plutonium aluminum silicide (Pu<sub>2</sub>AlSi<sub>2</sub>) in P4/mbm, No. 127, gap: HSE06, wavelength: 248, period: 100, width: 30, height: 150
functional: an index that was given by hand
remark: with an index that was given by hand
wire-grid polarizer extinction ratio at 248 nm: 21.8 dB
optical transmission through the wire-grid polarizer (WGP) at 248 nm: 44 %
film RI at 248 nm: 1.53
imaginary part of the film's refractive index at 248 nm: 2.08

palladium chromium oxide (PdCr<sub>2</sub>O<sub>6</sub>) in P4<sub>2</sub>/mnm, No. 136
functional: Meep, on r2SCAN+U
wire-grid polarizer extinction ratio at 248 nm: 39.0 dB
optical transmission through the wire-grid polarizer (WGP) at 248 nm: 43 %